First-principles data

## Cd3HgTe4 in Pm
SevenNet-l3i5 (machine-learned potential) results
volume of the conventional unit cell (8 atoms): 292.8 Å³

## CaO3 in Aea2
r2SCAN+D3(BJ)-ATM results
volume of the conventional unit cell (Z = 4): 190.9 Å³

## Fe-Pd-Mn-Ni compound FePdMnNi in C2/m
PET-OMat-S (machine-learned potential) results
volume of the conventional unit cell (16 atoms): 197.9 Å³

## TiRe2Mo in Fm-3m
PET-OMat-S (machine-learned potential) results
volume of the conventional unit cell: 244.3 Å³
number of formula units Z: 4

## NiI₂F₂ in Cmmm
r2SCAN+U+rVV10 results
volume of the conventional unit cell (Z = 2): 196.2 Å³

## SbTeSe in C2/m
MS-B86bl results
volume of the conventional unit cell: 383.1 Å³
number of atoms in the cell: 12

## C₄H₉NO₂Te in P-1
r2SCAN+D3(BJ) results
volume of the conventional unit cell (34 atoms): 328.2 Å³

## rutile SnO2 in P42/mnm
PET-OMAD-S+D3(BJ) (machine-learned potential) results
volume of the conventional unit cell: 72.08 Å³
number of atoms in the cell: 6

## WPCl in P-6m2
PBE+D3(BJ) results
volume of the conventional unit cell (Z = 2): 101.3 Å³

## BiScO₃ (bismuth scandium oxide) in Pmm2
MACE-MPA-0 (machine-learned potential) results
volume of the conventional unit cell (Z = 1): 78.28 Å³
volume per atom: 15.66 Å³

## BaMgF2Cl2 in Cm
r²SCAN results
volume of the conventional unit cell: 507.9 Å³
number of formula units Z: 4

## Ta-Ir-Cu compound Ta₄IrCu₃ in Pmmm
r²SCAN results
volume of the conventional unit cell (Z = 1): 120.3 Å³

## RbKSc2S4 in P-6m2
WC results
volume of the conventional unit cell: 182.7 Å³
number of formula units Z: 1
volume per atom: 22.84 Å³

## tetragonal SrRuO₃ in I4/mcm
PBE results
volume of the conventional unit cell (Z = 4): 248.5 Å³
volume per atom: 12.42 Å³

## Tl₂OsCl₆ (thallium osmium chloride) in I4/mmm
r2SCAN+rVV10 results
volume of the conventional unit cell: 454.9 Å³
number of formula units Z: 2
volume per atom: 25.27 Å³

## BaMgCdSb₂ (barium magnesium cadmium antimonide) in F222
HSEsol results
volume of the conventional unit cell: 596.3 Å³
number of atoms in the cell: 20